orthorhombic VW₂Si₆ in Fmmm / rMS-RPBEl (remark: doubtful: it includes the strain energy of another functional's geometry) / formation energy -0.36 eV/atom